{"compound": "ordered In0.5Ga0.5N", "space_group": "Pmc21, no. 26", "method": "r2SCAN", "mean linear thermal expansion (1000 K) [ppm/K]": 6.0, "mean linear thermal expansion (1300 K) [ppm/K]": 6.2}
{"compound": "ordered AlSb0.5As0.5", "space_group": "I-42d, no. 122", "method": "r²SCAN+rVV10", "mean linear thermal expansion (100 K) [ppm/K]": 0.9, "mean linear thermal expansion (200 K) [ppm/K]": 3.5, "mean linear thermal expansion (300 K) [ppm/K]": 4.5, "mean linear thermal expansion (400 K) [ppm/K]": 5.0, "mean linear thermal expansion (500 K) [ppm/K]": 5.2, "mean linear thermal expansion (700 K) [ppm/K]": 5.4}
{"compound": "yttrium iridate", "space_group": "Fd-3m, no. 227", "method": "r2SCAN", "mean linear thermal expansion (1000 K) [ppm/K]": 8.4, "mean linear thermal expansion (1300 K) [ppm/K]": 8.4}
{"compound": "CuIn2AsTe2", "space_group": "I-4m2", "method": "r²SCAN+rVV10", "mean linear thermal expansion (1000 K) [ppm/K]": 7.6, "mean linear thermal expansion (1300 K) [ppm/K]": 7.7}
{"compound": "chalcopyrite In0.5Al0.5As", "method": "r²SCAN+rVV10", "mean linear thermal expansion (1000 K) [ppm/K]": 5.6, "mean linear thermal expansion (1300 K) [ppm/K]": 5.6}
{"compound": "β1-Cu3Al", "method": "r2SCAN", "mean linear thermal expansion (100 K) [ppm/K]": 10.8, "mean linear thermal expansion (200 K) [ppm/K]": 15.0, "mean linear thermal expansion (300 K) [ppm/K]": 16.2, "mean linear thermal expansion (400 K) [ppm/K]": 16.6, "mean linear thermal expansion (500 K) [ppm/K]": 16.9, "mean linear thermal expansion (700 K) [ppm/K]": 17.1}
{"compound": "lanthanum yttrium oxide La3YO6", "space_group": "Ia-3, no. 206", "method": "r2SCAN", "mean linear thermal expansion (1000 K) [ppm/K]": 8.7, "mean linear thermal expansion (1300 K) [ppm/K]": 8.8}
{"compound": "Bi2Si3O9", "space_group": "P63/m, no. 176", "method": "r2SCAN", "mean linear thermal expansion (1300 K) [ppm/K]": 7.5}